First-principles data

Compound & Symmetry & Theory & Result \\
\hline
MgPbTi$_2$O$_6$ & No. 107 & LDA & cell volume V 243.5 Å³; number of atoms in the cell 20 \\
WMo$_2$Co$_3$P$_3$ & No. 38 & r²SCAN & cell volume V 215.5 Å³; number of formula units Z 2 \\